Within r²SCAN+rVV10, ZnInAlS₄ [I-4] is found to have a formation enthalpy of -1.01 eV/atom.
Within r²SCAN+D4, Na₂Cu₂BrClI₂ [P3m1] (superlattice with a 2 + 2 repeat) (remark: doubtful: it includes the strain energy of another functional's geometry) is found to have a formation enthalpy of -1.09 eV/atom.
Within r²SCAN+U, Cs3K2VF9 [C2/m] is found to have a formation enthalpy of -3.06 eV/atom.
Within r2SCAN meta-GGA, Sr₂Au₅Zn₅ [Pmmm] is found to have a formation enthalpy of -0.48 eV/atom.
Cu2CoSiS4 [Pc] was studied in DFT (PBEsol) (remark: not the ground state), where its formation enthalpy equals -0.44 eV/atom.
Within r2SCAN meta-GGA, Cd₄Bi₂O [I4/mmm] is found to have a formation enthalpy of -0.20 eV/atom.
Hg₂Zn₂S₃Te [P3m1] was studied in r²SCAN+D4 (remark: doubtful: it includes the strain energy of another functional's geometry), where its formation enthalpy equals -0.49 eV/atom.
Within DFT (PBEsol), CaMnAlF₇ [P2/m] is found to have a formation enthalpy of -3.24 eV/atom.
Within DFT-LDA, Ni₃AgSn₃ [Cm] (remark: doubtful: it includes the strain energy of another functional's geometry) is found to have a formation enthalpy of -0.15 eV/atom.
CuAl₂O₄ spinel was studied in optB88-vdW, where its formation enthalpy equals -2.54 eV/atom. In the lab, it shows a formation enthalpy of -1823 kJ/mol (298 K).
Within r²SCAN+rVV10, Tl₂TaBr₂Cl₄ [C2/m] is found to have a formation enthalpy of -1.32 eV/atom.
Within r²SCANh, In₈Ga₂₄P₃₁N [P1] is found to have a formation enthalpy of -0.47 eV/atom.
Sr₃Ag₂Sc₂O₅S₂ [I4/mmm] was studied in r2SCAN meta-GGA, where its formation enthalpy equals -2.64 eV/atom.
CaP2N4 [Cc] was studied in r2SCAN meta-GGA, where its formation enthalpy equals -0.97 eV/atom.
Within r²SCAN+rVV10, K3InH2F4 [C2/m] is found to have a formation enthalpy of -2.11 eV/atom.
Within MACE-MPA-0+D3(BJ) (machine-learned potential), In₅Ga₃Te₄Se₄ [P3m1] is found to have a formation enthalpy of -0.39 eV/atom.
Within r²SCAN+rVV10, Pb₄I₃Br₅ [P3m1] is found to have a formation enthalpy of -0.91 eV/atom.
Within HSE06 hybrid DFT, Cu₂TiO₃ [P6₃/mmc] (NSP calculation) is found to have a formation enthalpy of -1.77 eV/atom.
Y₆TcI₁₀ [P-1] was studied in r²SCAN+rVV10, where its formation enthalpy equals -1.35 eV/atom.
Y₄Ga₂O₉ [Pbcn] was studied in r2SCAN meta-GGA, where its formation enthalpy equals -3.24 eV/atom.
Within r2SCAN meta-GGA, LiHfCoSn [F-43m] is found to have a formation enthalpy of -0.40 eV/atom.
InAsO₃ [R3m] was studied in HSEsol, where its formation enthalpy equals -1.45 eV/atom.
DyTaON₂ [Pna2₁] was studied in r2SCAN meta-GGA, where its formation enthalpy equals -2.25 eV/atom.
GeSb₄Se₄ [P-3m1] was studied in rev-vdW-DF2, where its formation enthalpy equals -0.19 eV/atom.
Within r²SCAN+rVV10, TiMnAuP [Amm2] is found to have a formation enthalpy of -0.58 eV/atom.
Within r2SCAN meta-GGA, CaB₃C [P4/mbm] is found to have a formation enthalpy of -0.38 eV/atom.
inverse perovskite Ca₃SnO was studied in r²SCAN+rVV10, where its formation enthalpy equals -1.85 eV/atom.
AgCd₂AlSe₄ [P1] (P1 chemical order, 50% hetero-pairs) was studied in PET-OMat-S (machine-learned potential), where its formation enthalpy equals -0.58 eV/atom.
L21 Ru₂VGe was studied in LAK, where its formation enthalpy equals -0.45 eV/atom.
Within r2SCAN meta-GGA, Y₂Pd₂Sn [P4/mbm] is found to have a formation enthalpy of -0.96 eV/atom.
ScTaN₂O [Pmc2₁] was studied in DFT-LDA (remark: doubtful: it includes the strain energy of another functional's geometry), where its formation enthalpy equals -2.16 eV/atom.
Within r²SCAN+U, pseudobrookite-type FeTi₂O₅ is found to have a formation enthalpy of -2.86 eV/atom.